Calculated properties

* Y4SbAs2Se (space group P2/m): r2SCAN+rVV10 plasma frequency 3.75 eV, rms Fermi velocity 7.78 ×10⁵ m/s, resistivity times mean free path 27.4 ×10⁻¹⁶ Ω m², lowest plasma frequency 3.67 eV, highest plasma frequency 3.79 eV, resistivity times mean free path along best axis 27.0 ×10⁻¹⁶ Ω m²
* Tm3PbC (space group #221): r2SCAN meta-GGA plasma frequency 3.53 eV, rms Fermi velocity 5.02 ×10⁵ m/s, resistivity times mean free path 20.2 ×10⁻¹⁶ Ω m²
* DyGa2 (space group #191): r2SCAN meta-GGA plasma frequency 4.90 eV, rms Fermi velocity 7.25 ×10⁵ m/s, resistivity times mean free path 15.3 ×10⁻¹⁶ Ω m², lowest plasma frequency 4.31 eV, highest plasma frequency 5.17 eV, resistivity times mean free path along best axis 14.2 ×10⁻¹⁶ Ω m²
* ScAg3Al2 (space group #194): r2SCAN meta-GGA plasma frequency 4.51 eV, rms Fermi velocity 5.99 ×10⁵ m/s, resistivity times mean free path 16.6 ×10⁻¹⁶ Ω m², lowest plasma frequency 4.12 eV, highest plasma frequency 5.19 eV, resistivity times mean free path along best axis 13.9 ×10⁻¹⁶ Ω m²
* Sc4RhGa3 (space group P4/mmm): r2SCAN meta-GGA plasma frequency 3.52 eV, rms Fermi velocity 4.41 ×10⁵ m/s, resistivity times mean free path 19.0 ×10⁻¹⁶ Ω m², lowest plasma frequency 3.02 eV, highest plasma frequency 3.74 eV, resistivity times mean free path along best axis 16.4 ×10⁻¹⁶ Ω m²
* YZrGa6 (space group #123): r2SCAN meta-GGA plasma frequency 5.66 eV, rms Fermi velocity 8.71 ×10⁵ m/s, resistivity times mean free path 14.8 ×10⁻¹⁶ Ω m², lowest plasma frequency 5.61 eV, highest plasma frequency 5.76 eV, resistivity times mean free path along best axis 14.6 ×10⁻¹⁶ Ω m²
* CaHgPb (space group P63/mmc): r2SCAN meta-GGA plasma frequency 3.86 eV, rms Fermi velocity 7.16 ×10⁵ m/s, resistivity times mean free path 25.6 ×10⁻¹⁶ Ω m², lowest plasma frequency 3.23 eV, highest plasma frequency 4.14 eV, resistivity times mean free path along best axis 23.1 ×10⁻¹⁶ Ω m²
* HfZr2CoRh2Al3 (space group #38): r2SCAN meta-GGA plasma frequency 2.66 eV, rms Fermi velocity 3.04 ×10⁵ m/s, resistivity times mean free path 24.4 ×10⁻¹⁶ Ω m², lowest plasma frequency 1.97 eV, highest plasma frequency 3.49 eV, resistivity times mean free path along best axis 17.2 ×10⁻¹⁶ Ω m²
* NbAu3Zn2 (space group P4/mmm): r2SCAN meta-GGA plasma frequency 6.59 eV, rms Fermi velocity 8.61 ×10⁵ m/s, resistivity times mean free path 10.2 ×10⁻¹⁶ Ω m², lowest plasma frequency 5.03 eV, highest plasma frequency 7.24 eV, resistivity times mean free path along best axis 8.38 ×10⁻¹⁶ Ω m²
* SrCoSn2 (space group Cmcm): r2SCAN meta-GGA plasma frequency 2.98 eV, rms Fermi velocity 4.32 ×10⁵ m/s, resistivity times mean free path 25.9 ×10⁻¹⁶ Ω m², lowest plasma frequency 1.66 eV, highest plasma frequency 3.89 eV, resistivity times mean free path along best axis 15.2 ×10⁻¹⁶ Ω m²
* Ti3Mn2Rh (space group #123): r2SCAN meta-GGA plasma frequency 3.89 eV, rms Fermi velocity 4.22 ×10⁵ m/s, resistivity times mean free path 15.2 ×10⁻¹⁶ Ω m², lowest plasma frequency 3.19 eV, highest plasma frequency 4.20 eV, resistivity times mean free path along best axis 12.7 ×10⁻¹⁶ Ω m²
* GdY2Pd3In3 (space group #38): r2SCAN meta-GGA plasma frequency 3.62 eV, rms Fermi velocity 4.03 ×10⁵ m/s, resistivity times mean free path 17.7 ×10⁻¹⁶ Ω m², lowest plasma frequency 2.87 eV, highest plasma frequency 4.73 eV, resistivity times mean free path along best axis 10.9 ×10⁻¹⁶ Ω m²